Simulation summary

We ran r2SCAN on NaCdAsO4 (Pnma) and found that its elastic constant C11 is 112 GPa, its elastic constant C12 is 63.2 GPa, its elastic constant C13 is 59.3 GPa, its elastic constant C22 is 125 GPa, its elastic constant C23 is 52.9 GPa and its elastic constant C33 is 136 GPa.

When Au3Zn2 (Fdd2) is calculated with r2SCAN, the elastic constant C11 is 168 GPa, the elastic constant C12 is 108 GPa, the elastic constant C13 is 121 GPa, the elastic constant C22 is 205 GPa, the elastic constant C23 is 111 GPa and the elastic constant C33 is 182 GPa.

When MnSb3(PO4)6 (P1) is calculated with r2SCAN+U, the elastic constant C44 is 50.1 GPa, the elastic constant C55 is 34.9 GPa, the elastic constant C66 is 41.3 GPa, the elastic constant C14 is 15.4 GPa, the elastic constant C15 is 6.3 GPa and the elastic constant C16 is 8.6 GPa.

When C15H16N2 (P-1) is calculated with r2SCAN+rVV10, the elastic constant C11 is 19.1 GPa, the elastic constant C12 is 7.6 GPa, the elastic constant C13 is 12.9 GPa, the elastic constant C22 is 18.3 GPa, the elastic constant C23 is 7.1 GPa and the elastic constant C33 is 18.5 GPa.

When CoInF5 (C2/c) is calculated with r2SCAN+U, the elastic constant C46 is -5.8 GPa.

We ran r2SCAN on ScNiPt2 (P4/mmm) and found that its elastic constant C11 is 295 GPa, its elastic constant C12 is 146 GPa, its elastic constant C13 is 151 GPa, its elastic constant C33 is 292 GPa, its elastic constant C44 is 112 GPa and its elastic constant C66 is 134 GPa.

We ran r2SCAN on SrGa2Al2 (I4/mmm) and found that its elastic constant C11 is 109 GPa, its elastic constant C12 is 32.9 GPa, its elastic constant C13 is 36.4 GPa, its elastic constant C33 is 123 GPa, its elastic constant C44 is 40.0 GPa and its elastic constant C66 is 40.8 GPa.

We ran r2SCAN on CuZnV2O7 (C2) and found that its elastic constant C44 is 52.6 GPa, its elastic constant C55 is 36.8 GPa, its elastic constant C66 is 21.5 GPa, its elastic constant C15 is -4.9 GPa, its elastic constant C25 is -9.4 GPa and its elastic constant C35 is -31.4 GPa.